DFT results

formula; space group; system; functional; remark; result
Ta₂CoRu₅; #139; -; DFT-PBEsol; -; mean atomic volume 13.9 A^3/atom
LaSbS₃; #62; -; r²SCAN shifted to the HSE06 gap; -; "refractive index n along [100] at λ = 589 nm 3.73; refractive index nb at 589 nm 3.93; c-axis refractive index at 589 nm 3.61"
Sr15SnW8O40; P1; -; DFT-r2SCAN; -; bulk modulus B 81 GPa
CuMnGaS₃; #8; -; r²SCAN and HSE06; signs depend on the cell's orientation; "piezoelectric coefficient e31 0.04 C/m2; piezoelectric coefficient e32 -0.06 C/m2; piezoelectric coefficient e33 -0.16 C/m2; piezoelectric coefficient e35 -0.09 C/m2"
MgTe; #166; uniaxial [11-20] strain of -2%; rev-vdW-DF2; -; "lowest zone-center optical phonon frequency (negative if imaginary) 59.45 cm^-1; Tr(κL)/3 at room temperature 5.338 W/m·K; lattice thermal conductivity κ⊥ (normal to c) at room temperature 7.304 W/m·K; lattice thermal conductivity in the c direction at room temperature 1.406 W/m·K; isotropic average of the lattice thermal conductivity tensor at room temperature in the absence of isotopic disorder 5.468 W/m·K"
Zr₅Pb₃Si; #193; -; DFT-r2SCAN; -; bulk modulus B 109 GPa
ZrTa₃C₄; #12; -; DFT-r2SCAN; -; bulk modulus B 310 GPa
C₆H₁₆Cl₂CuN₈O₂S₂; #14; -; DFT-HSE06; -; max abs(m) in Cu atomic spheres 0.65 μB
In₂GaAlP₄; #156; at 2 GPa; DFT-r2SCAN; -; mean atomic volume 22.5 A^3/atom
LaNpO₂S; #156; -; DFT-HSE06; -; calculated bandgap energy 1.82 eV
La₆AsP₅; #12; -; r²SCAN+rVV10; -; "αs (opaque sample) 66 %; visible light transmission (VLT) through a 10 nm film 48 %; spectral width of the hyperbolic regime 0.00 eV; average interband ε₂ between 800 and 2500 nm 9.4"
Fe(BF₄)₂(100) slab; #12; terminated by half a plane of F, with B, half a plane of F and 2 F beneath; r²SCAN+U+rVV10; -; mean in-plane tensile surface stress 0.3 N/m
Li2GaAlSe2S2; C2; -; DFT-HSE06; -; lowest zone-center optical phonon frequency (negative if imaginary) 98.41 cm^-1
CrTi₃S₈; #166; -; r²SCAN+rVV10; -; bulk modulus B 39 GPa
Ta/ZnTe(110) contact; -; -; r²SCAN with HSE06 band edges; "this method failed a lab check: a barrier's change between two contacts on one III–V crystal; this method failed a lab check: a barrier's change between two nitrides or other such compounds on Si or Ge"; "ΦBn 0.99 eV; ΦBp 0.97 eV"
BeSiP2; I-42d; P vacancy; r²SCAN with HSE06 band edges; -; "number of unpaired electrons (q = +1) 0.00; number of unpaired electrons (q = 0) 1; number of unpaired electrons (q = -1) 0.00"
CaY4S6; Cmcm; -; DFT-r2SCAN; -; "Ca 3d partial density of states at the Fermi level per eV per Ca atom 0.062; Y 4d partial density of states at the Fermi level per eV per Y atom 0.63; S 3p partial density of states at the Fermi level per eV per S atom 0.058"
Ti₃NiPd₃As₄; #6; -; DFT-r2SCAN; -; "stiffness coefficient c44 54.4 GPa; stiffness coefficient c55 55.0 GPa; stiffness coefficient c66 75.7 GPa; stiffness coefficient c15 1.0 GPa; stiffness coefficient c25 -1.9 GPa; stiffness coefficient c35 6.1 GPa"
scheelite SrWO₄; #88; -; DFT-r2SCAN; -; energy separation ΔE to the next valence band 0.00 eV
HgCdSe₂; #156; -; r²SCAN+rVV10; -; "rms vibrational amplitude of mercury along a single axis at T = 0 K 0.051 Å; rms vibrational amplitude of cadmium along a single axis at T = 0 K 0.049 Å; rms vibrational amplitude of selenium along a single axis at T = 0 K 0.047 Å"
PbZrO₄; #88; -; derived from the RPA on formation and cohesion (on r²SCAN's orbitals); -; ΔEf per O atom (RPA) -3.42 eV
Ti3VN4; Cmmm; neutral V vacancy, 32-atom cell, from the pure elements; SCAN; doubtful: it includes the strain energy of another functional's geometry; defect formation enthalpy ΔHf 1.60 eV
Sr3Ce2ThP6; C2/m; -; r²SCAN+rVV10; -; mean atomic volume 26.8 A^3/atom
NiRhGe₂; #26; -; DFT-r2SCAN; -; "R(450 nm) 50 %; R(550 nm) 52 %; R(633 nm) 51 %; R(650 nm) 51 %"